DFT results

compound	symmetry	method	remark	result
Hg24Pb17Se11	Cm	DFT (r2SCAN)	-	total magnetic moment per formula unit 0.00 μB
BaCu	P6_3/mmc	r²SCAN+rVV10	-	net magnetic moment 0.00 μB per formula unit
ZrFeAl2	P2_1/m	DFT (r2SCAN)	-	magnetic moment 0.00 μB per formula unit
Cr2Fe5Pd3	P2/m	DFT-PBEsol	doubtful; another spin order may be lower	magnetic moment 8.73 μB/formula unit
Ba2AuTl	Cmcm	DFT (r2SCAN)	-	magnetic moment per formula unit 0.00 μB
Fe4Pd2AlBi	R3m	DFT-PBE	another spin order may be lower	total magnetic moment per formula unit 10.37 μB
TiVCr2N4	Pmmm	LAK	another spin order may be lower	total magnetic moment per formula unit 5.54 μB
USbS	P4/nmm	DFT (r2SCAN)	-	total spin moment 2.76 μB per formula unit
WC-type ZrSe	P-6m2	r²SCAN+rVV10	-	magnetic moment 0.00 μB/formula unit
BaSrFe4O8	P2_1	DFT (r2SCAN)	-	magnetic moment per formula unit 0.00 μB
Fe6Ga2Al	C2/m	hybrid DFT (HSE06)	-	magnetic moment 16.00 μB per formula unit
NiAu	R-3m	hybrid DFT (HSE06)	another spin order may be lower	net magnetic moment 1.12 μB per formula unit
Mn2Ru3Pt2Ni3	P4/mmm	WC	another spin order may be lower	magnetic moment 7.28 μB/formula unit
MgIn2SnAs4	I-42m	DFT (r2SCAN)	-	net magnetic moment 0.00 μB/formula unit
NaMnRuO4	P4_322	PBE+U	another spin order may be lower	magnetic moment per formula unit 2.00 μB
BeCrF5	C2	r²SCAN+U	-	net magnetic moment 0.00 μB per formula unit
VBO4	I-4	r²SCAN+rVV10	-	net magnetic moment 0.00 μB/formula unit
In2GeS	I-42d	r²SCANh	-	net moment 0.00 μB/formula unit
KCu4Au4	Cmmm	r²SCAN+rVV10	-	net moment 0.00 μB/formula unit
CsIr2In9	P6/mmm	r²SCAN+rVV10	-	magnetic moment 0.00 μB per formula unit
Sn2AsP	R3m	rev-vdW-DF2	-	total spin moment per formula unit 0.00 μB
Re5Pd2	R-3m	DFT (r2SCAN)	-	total magnetic moment 0.00 μB/formula unit
Mo2Fe3Si	P63/mmc	DFT (r2SCAN)	-	magnetic moment per formula unit 7.4 μB
CoHfF6	R-3	OFR2	doubtful: the cell isn't fully relaxed; other calculations of this phase find no net moment	total spin moment 3.00 μB per formula unit